At the r²SCAN level, Mn3Ni (P6_3/mmc) shows an absorption of a small sphere in water (400 to 700 nm) of 11 μm²/μm³ and an absorption of a small sphere in water (700 to 1350 nm) of 4.2 μm²/μm³.

According to r²SCAN, Y2Pt4Ga3Ge (P-4m2) has an absorption of a small sphere in water (400 to 700 nm) of 22 μm²/μm³ and an absorption of a small sphere in water (700 to 1350 nm) of 5.2 μm²/μm³.

According to r²SCAN, LaPd2Al4Si (P4/nmm) has an absorption of a small sphere in water (400 to 700 nm) of 17 μm²/μm³ and an absorption of a small sphere in water (700 to 1350 nm) of 7.2 μm²/μm³.

At the r²SCAN level, YZr4N6 (Cmcm) shows an absorption of a small sphere in water (400 to 700 nm) of 2.9 μm²/μm³ and an absorption of a small sphere in water (700 to 1350 nm) of 15 μm²/μm³.

At the r²SCAN level, ZrPd8Al2 (C2/m) shows an absorption of a small sphere in water (400 to 700 nm) of 14 μm²/μm³ and an absorption of a small sphere in water (700 to 1350 nm) of 5.6 μm²/μm³.

According to r²SCAN, TaWZn4 (F-43m) has an absorption of a small sphere in water (400 to 700 nm) of 11 μm²/μm³ and an absorption of a small sphere in water (700 to 1350 nm) of 4.9 μm²/μm³.

According to r²SCAN, NaSrB12 (Fm-3m) has an absorption of a small sphere in water (400 to 700 nm) of 2.4 μm²/μm³ and an absorption of a small sphere in water (700 to 1350 nm) of 30 μm²/μm³.

At the r²SCAN level, Ho4Ni13C4 (Cmmm) shows an absorption of a small sphere in water (400 to 700 nm) of 18 μm²/μm³ and an absorption of a small sphere in water (700 to 1350 nm) of 5.7 μm²/μm³.